Computed values

Crystal & Symmetry & Functional & Result \\
\hline
Li4CuB4 & P-3m1, no. 164 & PBE & volume of the conventional unit cell (9 atoms) 101.4 Å³; volume per atom 11.27 Å³ \\
Cu2ZrP2 & P-3m1, no. 164 & PBEsol & volume of the conventional unit cell (5 atoms) 74.96 Å³ \\
Be10O7N2 & R3m, no. 160 & PBE & unit cell volume (hexagonal axes) 400.1 Å³; number of formula units Z 3 \\
PtPdSi4 & R-3m, no. 166 & PET-OMat-S (machine-learned potential) & unit-cell volume (hexagonal axes) 295.5 Å³; number of atoms in the cell 18 \\
Bi2OSe2 & P4/nmm & rev-vdW-DF2 & cell volume V (Z = 2) 242.9 Å³ \\
antifluorite beryllium carbide & - & rVV10 & cell volume 81.36 Å³; number of formula units Z 4 \\
MnS2 & P63/mmc & rev-vdW-DF2 & conventional cell volume 95.39 Å³; number of formula units Z 2 \\
MgLu3Y2 & P4/mmm, no. 123 & HSE06 & unit cell volume (Z = 1) 182.5 Å³ \\
CaCdSb2 & Pnma, no. 62 & r²SCAN+rVV10 & conventional cell volume (16 atoms) 435.7 Å³ \\
NbMoBe4 & P-3m1, no. 164 & r2SCAN & volume of the conventional unit cell (Z = 2) 131.6 Å³ \\
TaNb5N6 & C2/m, no. 12 & PBEsol & unit-cell volume 252.5 Å³; number of formula units Z 2; volume per atom 10.52 Å³ \\
AgCdScI6 & P1, no. 1 & r²SCAN+rVV10 & unit cell volume 324.4 Å³; number of formula units Z 1 \\
zinc-blende gallium phosphide & - & PBE & unit-cell volume (Z = 4) 167.9 Å³ \\
Al3NPAs & Imm2, no. 44 & PBEsol & cell volume (12 atoms) 204.6 Å³ \\
magnesium germanium nitride & P3m1, no. 156 & LDA & unit cell volume (4 atoms) 46.59 Å³ \\
KYPo2 & R-3m, no. 166 & r²SCAN+rVV10 & unit cell volume (hexagonal axes) 448.1 Å³; number of formula units Z 3 \\
RbNaSc2O4 & C2/m, no. 12 & r2SCAN & unit cell volume 435.5 Å³; number of formula units Z 4; volume per atom 13.61 Å³ \\
BaRuRhP2 & I-4m2, no. 119 & r2SCAN & unit cell volume 199.4 Å³; number of atoms in the cell 10 \\
LiTaOsGe & F-43m & MS0 & volume of the unit cell (16 atoms) 223.4 Å³ \\
ThAu2Ge2 & I4/mmm & r2SCAN & unit cell volume (10 atoms) 204.3 Å³ \\
cesium hydrosulfide & I4mm, no. 107 & LDA & volume of the unit cell 177.2 Å³; number of formula units Z 2; volume per atom 29.53 Å³ \\
LaNi2SiGe & I4mm, no. 107 & SevenNet-0 (machine-learned potential) & unit cell volume 168.9 Å³; number of formula units Z 2; volume per atom 16.89 Å³ \\
AgAu3In8 & P422, no. 89 & HSE06 & conventional cell volume 268.5 Å³; number of formula units Z 1 \\
MoCr2 & Fd-3m, no. 227 & r²SCAN+rVV10 & unit cell volume (24 atoms) 307.9 Å³; volume per atom 12.83 Å³ \\